DFT results

LDA predicts that Mn3RhN (space group Pm-3m, No. 221) (remark: doubtful: a missing or small moment may come from starting with too little spin, or none) has a unit cell volume of 49.92 Å³, a number of atoms in the cell of 5 and a volume per atom of 9.983 Å³.